Computed values

Ca3Ge2 in R-3, rhombohedral by r2SCAN → conventional cell volume (hexagonal axes, 45 atoms) 1257 Å³